Computed values

Task: estimate the DFT (r2SCAN) result for CaGa2O4 [Pna21].
Answer: vibrational entropy (50 K) 9.8 J/(mol K), vibrational entropy (100 K) 36.4 J/(mol K), vibrational entropy (200 K) 93.1 J/(mol K), vibrational entropy (298 K) 141.4 J/(mol K), vibrational entropy (600 K) 245.0 J/(mol K) and vibrational entropy (1000 K) 329.7 J/(mol K)

Task: estimate the r²SCAN+U result for A-site-ordered perovskite PrCu3Fe4O12.
Answer: vibrational entropy (50 K) 12 J/(mol K), vibrational entropy (100 K) 66 J/(mol K), vibrational entropy (200 K) 214 J/(mol K), vibrational entropy (298 K) 350 J/(mol K), vibrational entropy (600 K) 650 J/(mol K) and vibrational entropy (1000 K) 892 J/(mol K)

Task: estimate the r²SCAN+rVV10 result for Pt1 Se2 [R-3m].
Answer: vibrational entropy (50 K) 11.4 J/(mol K), vibrational entropy (100 K) 34.2 J/(mol K), vibrational entropy (200 K) 74.1 J/(mol K), vibrational entropy (298 K) 101.4 J/(mol K), vibrational entropy (600 K) 152.1 J/(mol K) and vibrational entropy (1000 K) 189.9 J/(mol K)

Q: What does DFT (r2SCAN) give for B2 Eu3 O6 [C2/c]?
A: The vibrational entropy (50 K) is 25 J/(mol K), the vibrational entropy (100 K) is 77 J/(mol K), the vibrational entropy (200 K) is 170 J/(mol K), the vibrational entropy (298 K) is 242 J/(mol K), the vibrational entropy (600 K) is 395 J/(mol K) and the vibrational entropy (1000 K) is 524 J/(mol K).

Task: estimate the r²SCAN+U result for MgFeF6 [P-1].
Answer: vibrational entropy (50 K) 11.2 J/(mol K), vibrational entropy (100 K) 44.8 J/(mol K), vibrational entropy (200 K) 117.6 J/(mol K), vibrational entropy (298 K) 177.6 J/(mol K), vibrational entropy (600 K) 302.4 J/(mol K) and vibrational entropy (1000 K) 400.8 J/(mol K)

Q: What does r²SCAN+rVV10 give for Ag1 In1 Se1 Te1 [R3m]?
A: The vibrational entropy (50 K) is 46.0 J/(mol K), the vibrational entropy (100 K) is 91.6 J/(mol K), the vibrational entropy (200 K) is 152.8 J/(mol K), the vibrational entropy (298 K) is 190.8 J/(mol K), the vibrational entropy (600 K) is 259.6 J/(mol K) and the vibrational entropy (1000 K) is 310.4 J/(mol K).

Q: What does r²SCAN+U give for In1 Mg1 O4 V1 [P4122]?
A: The vibrational entropy (50 K) is 4.9 J/(mol K), the vibrational entropy (100 K) is 23.8 J/(mol K), the vibrational entropy (200 K) is 72.8 J/(mol K), the vibrational entropy (298 K) is 119.7 J/(mol K), the vibrational entropy (600 K) is 224.0 J/(mol K) and the vibrational entropy (1000 K) is 308.7 J/(mol K).

Task: estimate the DFT (r2SCAN) result for spinel CuRh2S4 [Fd-3m].
Answer: vibrational entropy (50 K) 12.6 J/(mol K), vibrational entropy (100 K) 48.3 J/(mol K), vibrational entropy (200 K) 123.9 J/(mol K), vibrational entropy (298 K) 182.0 J/(mol K), vibrational entropy (600 K) 296.8 J/(mol K) and vibrational entropy (1000 K) 384.3 J/(mol K)

Q: What does r²SCAN+rVV10 give for As1 Cr1 Se4 [C2/m]?
A: The vibrational entropy (50 K) is 25.8 J/(mol K), the vibrational entropy (100 K) is 77.4 J/(mol K), the vibrational entropy (200 K) is 160.8 J/(mol K), the vibrational entropy (298 K) is 216.0 J/(mol K), the vibrational entropy (600 K) is 318.0 J/(mol K) and the vibrational entropy (1000 K) is 393.6 J/(mol K).

Q: What does DFT (r2SCAN) give for Ca1 O6 Sn1 Ti2 [Amm2]?
A: The vibrational entropy (50 K) is 12 J/(mol K), the vibrational entropy (100 K) is 47 J/(mol K), the vibrational entropy (200 K) is 130 J/(mol K), the vibrational entropy (298 K) is 200 J/(mol K), the vibrational entropy (600 K) is 351 J/(mol K) and the vibrational entropy (1000 K) is 472 J/(mol K).

Q: What does DFT (r2SCAN) give for MnP-type PtGe [Pnma]?
A: The vibrational entropy (50 K) is 10.4 J/(mol K), the vibrational entropy (100 K) is 29.6 J/(mol K), the vibrational entropy (200 K) is 58.2 J/(mol K), the vibrational entropy (298 K) is 76.8 J/(mol K), the vibrational entropy (600 K) is 110.8 J/(mol K) and the vibrational entropy (1000 K) is 136.2 J/(mol K).

Task: estimate the DFT (r2SCAN) result for BiTiSbO6 [P-31c].
Answer: vibrational entropy (50 K) 18.0 J/(mol K), vibrational entropy (100 K) 53.1 J/(mol K), vibrational entropy (200 K) 124.2 J/(mol K), vibrational entropy (298 K) 186.3 J/(mol K), vibrational entropy (600 K) 320.4 J/(mol K) and vibrational entropy (1000 K) 430.2 J/(mol K)

Task: estimate the DFT (r2SCAN) result for Cs1 F5 Te1 [Pnma].
Answer: vibrational entropy (50 K) 49.0 J/(mol K), vibrational entropy (100 K) 102.9 J/(mol K), vibrational entropy (200 K) 182.0 J/(mol K), vibrational entropy (298 K) 239.4 J/(mol K), vibrational entropy (600 K) 352.1 J/(mol K) and vibrational entropy (1000 K) 439.6 J/(mol K)

Q: What does DFT (r2SCAN) give for As1 Sc4 Te3 [Cmmm]?
A: The vibrational entropy (50 K) is 35.2 J/(mol K), the vibrational entropy (100 K) is 107.2 J/(mol K), the vibrational entropy (200 K) is 219.2 J/(mol K), the vibrational entropy (298 K) is 293.6 J/(mol K), the vibrational entropy (600 K) is 428.8 J/(mol K) and the vibrational entropy (1000 K) is 530.4 J/(mol K).

Q: What does DFT (r2SCAN) give for CsNa2Cl3·2H2O [C2/c]?
A: The vibrational entropy (50 K) is 46 J/(mol K), the vibrational entropy (100 K) is 122 J/(mol K), the vibrational entropy (200 K) is 240 J/(mol K), the vibrational entropy (298 K) is 323 J/(mol K), the vibrational entropy (600 K) is 485 J/(mol K) and the vibrational entropy (1000 K) is 614 J/(mol K).

Q: What does DFT (r2SCAN) give for B2 Ca2 Mg1 O6 [C2/m]?
A: The vibrational entropy (50 K) is 7 J/(mol K), the vibrational entropy (100 K) is 36 J/(mol K), the vibrational entropy (200 K) is 110 J/(mol K), the vibrational entropy (298 K) is 175 J/(mol K), the vibrational entropy (600 K) is 322 J/(mol K) and the vibrational entropy (1000 K) is 450 J/(mol K).